Computed values

Rb3Ag2O4 (Cmcm) was studied in r²SCAN, where its volume of the conventional unit cell equals 740.5 Å³, its number of atoms in the cell equals 36 and its volume per atom equals 20.57 Å³.

BFe5Si2 (I4/mcm) was studied in r²SCAN, where its unit cell volume (Z = 4) equals 334.7 Å³ and its volume per atom equals 10.46 Å³.